Hf5Si3 on Si(110)
functional: r2SCAN with HSE06 band edges
remark: this method failed its lab check
n-type Schottky barrier height: 0.45 eV
p-type Schottky barrier height: 0.67 eV

monolayer SnSe2 on Pd(100)
functional: r2SCAN+rVV10 with HSE06 band edges
remark: the sheet didn't stay whole; this method failed a lab check: a barrier's change between two contacts, against spectra
n-type Schottky barrier height: 0.132 eV
p-type Schottky barrier height: 1.30 eV

fcc Ag(100) contact to zinc-blende ZnTe(100)
functional: r2SCAN+rVV10 with HSE06 band edges
remark: this method failed a lab check: a barrier's change between two metals on one substrate
n-type Schottky barrier height: 1.28 eV
p-type Schottky barrier height: 0.755 eV

diamond(110) contacted by Rh2P
functional: r2SCAN with HSE06 band edges
remark: this method failed its lab check
n-type Schottky barrier height: 4.30 eV
p-type Schottky barrier height: 0.99 eV

TiSi2(010) (Cmcm) contact to tetragonal Ba2OTe(001)
functional: r2SCAN+rVV10 with HSE06 band edges
remark: this method failed a lab check: a barrier's change between two metals on one substrate
n-type Schottky barrier height: 0.51 eV
p-type Schottky barrier height: 1.90 eV

BeTe(110) contacted by NbSi2
functional: r2SCAN with HSE06 band edges
remark: this method failed a lab check: a barrier's change between two contacts on one III–V crystal; this method failed a lab check: a barrier's change between two nitrides or other such compounds on Si or Ge
n-type Schottky barrier height: 1.81 eV
p-type Schottky barrier height: 0.596 eV

Fm-3m YH2(111) on R-3m MgCN2(01-12)
functional: r2SCAN+rVV10 with HSE06 band edges
remark: this method failed a lab check: a barrier's change between two metals on one substrate
n-type Schottky barrier height: 1.38 eV
p-type Schottky barrier height: 3.64 eV

litharge-type PbO(001)–Co(0001) interface
functional: r2SCAN+rVV10 with HSE06 band edges
n-type Schottky barrier height: 0.64 eV

monolayer GaTe/Al(111)
functional: r2SCAN+rVV10 with HSE06 band edges
remark: this method failed a lab check: a barrier's change between two contacts, against spectra
n-type Schottky barrier height: 0.561 eV
p-type Schottky barrier height: 1.562 eV

hexagonal LaZn5(10-10) contact to monoclinic Ba2ZnO3(001)
functional: r2SCAN+rVV10 with HSE06 band edges
remark: this method failed a lab check: a barrier's change between two metals on one substrate
n-type Schottky barrier height: 0.846 eV
p-type Schottky barrier height: 3.62 eV

hexagonal YCu5(0001) contact to fluorite CaF2(111)
functional: r2SCAN+rVV10 with HSE06 band edges
remark: this method failed a lab check: a barrier's change between two metals on one substrate
n-type Schottky barrier height: 3.45 eV
p-type Schottky barrier height: 6.04 eV

Si(110) contacted by Ru2Si, with segregated Er
functional: r2SCAN with HSE06 band edges
remark: this method failed its lab check; 4f levels left out
n-type Schottky barrier height: 0.31 eV
p-type Schottky barrier height: 0.81 eV

tetragonal HfSiS(001) contact to hexagonal CdSe(10-10)
functional: r2SCAN+rVV10 with HSE06 band edges
remark: this method failed a lab check: a barrier's change between two metals on one substrate
n-type Schottky barrier height: 0.0764 eV
p-type Schottky barrier height: 1.38 eV

Si(110) contacted by TiAl3
functional: r2SCAN with HSE06 band edges
remark: this method failed its lab check
n-type Schottky barrier height: 0.34 eV
p-type Schottky barrier height: 0.78 eV

cubic TbHg(100) contact to tetragonal Cu2ZnSiTe4(001)
functional: r2SCAN+rVV10 with HSE06 band edges
remark: this method failed a lab check: a barrier's change between two metals on one substrate; 4f levels left out
n-type Schottky barrier height: 0.48 eV
p-type Schottky barrier height: 0.40 eV

O-terminated diamond(001) contacted by WRh3
functional: r2SCAN with HSE06 band edges
remark: this method failed its lab check
n-type Schottky barrier height: 3.37 eV
p-type Schottky barrier height: 1.93 eV